Simulation summary

According to r2SCAN+D4, Ga2SiS2 [P-3m1] has a unit-cell volume (Z = 4) of 429.2 Å³ and a volume per atom of 21.46 Å³. At the r2SCAN meta-GGA level, Ti5Pd [Cmmm] shows a volume of the conventional unit cell of 197.6 Å³ and a number of atoms in the cell of 12. At the r2SCAN+D4 level, monoclinic LaSbS$_{2}$Br$_{2}$ [P2$_{1}$/c] shows a volume of the unit cell of 1374 Å³, a number of formula units Z of 8 and a volume per atom of 28.63 Å³. At the PET-MAD-S 1.6 (machine-learned potential) level, orthorhombic PdAu$_{3}$ [Imm2] shows a unit-cell volume of 273.1 Å³, a number of formula units Z of 4 and a volume per atom of 17.07 Å³. According to MACE-MPA-0 (machine-learned potential), tetragonal Ti$_{3}$Pd$_{2}$ [P4/mmm] has a unit cell volume of 159.7 Å³ and a number of atoms in the cell of 10. At the r2SCAN meta-GGA level, inverse spinel CuFe$_{2}$O$_{4}$ [Imma] shows a cell volume of 292.9 Å³ and a number of atoms in the cell of 28. According to DFT (PBEsol), rock salt CsF has a volume of the conventional unit cell of 210.5 Å³, a number of atoms in the cell of 8 and a volume per atom of 26.31 Å³. According to HSE06 hybrid DFT, hexagonal IrPd [P$\bar{6}$m2] has a unit cell volume of 28.65 Å³ and a number of atoms in the cell of 2. According to HSE06 hybrid DFT, rhombohedral SnSb$_{3}$ [R$\bar{3}$m] has a cell volume V (hexagonal axes) of 730.1 Å³ and a number of atoms in the cell of 24. According to DFT (PBEsol), HfZrCoSi2 [I-4m2] (remark: doubtful: it relaxed to a cell whose proportions differ from the given one's by over 8%) has a conventional cell volume of 161.9 Å³ and a number of atoms in the cell of 10. According to PBE+SOC, tetragonal W$_{2}$Nb [I4/mmm] has a unit cell volume of 99.92 Å³ and a number of atoms in the cell of 6. According to rSCAN, Mo2W3N5 [P-6m2] has a conventional cell volume of 101.1 Å³, a number of formula units Z of 1 and a volume per atom of 10.11 Å³. At the r2SCAN+rVV10 level, hexagonal WSi$_{2}$N$_{4}$ [P6$_{3}$/mmc] shows a conventional cell volume (14 atoms) of 145.9 Å³. According to r2SCAN meta-GGA, monoclinic AuZn$_{2}$Sn [Cm] has a unit-cell volume of 157.9 Å³ and a number of atoms in the cell of 8. At the HISS level, TaNi6Ga [P4/mmm] shows a volume of the conventional unit cell (Z = 1) of 90.65 Å³. According to r2SCAN meta-GGA, trigonal ordered Mg$_{0.25}$Zn$_{0.75}$Se$_{0.5}$Te$_{0.5}$ [P3m1] has a cell volume (8 atoms) of 214.0 Å³. According to r2SCAN meta-GGA, orthorhombic Ba$_{2}$TaOS$_{3}$ [Immm] has a conventional cell volume (14 atoms) of 322.1 Å³. According to MACE-MPA-0 (machine-learned potential), orthorhombic Rb$_{3}$Au$_{2}$I [Immm] has a unit cell volume (Z = 2) of 549.2 Å³. At the PBE0 level, CsCl-type ScAg shows a unit-cell volume of 40.40 Å³, a number of formula units Z of 1 and a volume per atom of 20.20 Å³. At the PET-OMat-S+D3(BJ) (machine-learned potential) level, monoclinic Ge$_{6}$Sn$_{3}$SiC$_{6}$ [Pm] shows a cell volume of 249.0 Å³, a number of formula units Z of 1 and a volume per atom of 15.56 Å³. At the DFT (PBEsol) level, tetragonal BaSnN [P4$_{2}$/mmc] shows a volume of the conventional unit cell of 143.0 Å³ and a number of formula units Z of 2. At the r2SCAN meta-GGA level, monoclinic Zr$_{2}$CuSi [C2/m] shows a cell volume V of 284.5 Å³ and a number of formula units Z of 4. According to DFT (PBEsol), trigonal VSiC$_{2}$ [P3m1] has a volume of the unit cell of 130.2 Å³ and a number of formula units Z of 3. At the vdW-DF-C09 level, trigonal CsGeBiI$_{6}$ [P312] (remark: doubtful: it relaxed to a cell whose proportions differ from the given one's by over 8%) shows a unit cell volume of 421.0 Å³ and a number of atoms in the cell of 9. According to r2SCAN meta-GGA, tetragonal ZrSiS [P4/nmm] has a conventional cell volume (6 atoms) of 102.6 Å³. According to r2SCAN meta-GGA, VNiGe [Pnma] has a volume of the unit cell (12 atoms) of 158.0 Å³. According to r2SCAN meta-GGA, monoclinic Sr$_{3}$La$_{3}$Zn$_{2}$RuO$_{12}$ [Cm] has a cell volume V (42 atoms) of 583.4 Å³. According to optB88-vdW, tetragonal ZrZnSn$_{2}$ [P4/mmm] has a conventional cell volume of 86.39 Å³ and a number of atoms in the cell of 4. At the HSE06 hybrid DFT level, NaZn2ScO4 [P-3m1] shows a conventional cell volume of 94.56 Å³, a number of atoms in the cell of 8 and a volume per atom of 11.82 Å³. According to DFT-LDA, trigonal TaPF [P3m1] has a volume of the conventional unit cell of 46.35 Å³ and a number of atoms in the cell of 3. According to MACE-MPA-0 (machine-learned potential), β-MoB has a volume of the conventional unit cell of 83.15 Å³ and a number of atoms in the cell of 8. According to DFT (PBEsol), trigonal CrCoSi [P3m1] has a volume of the conventional unit cell of 64.68 Å³, a number of atoms in the cell of 6 and a volume per atom of 10.78 Å³.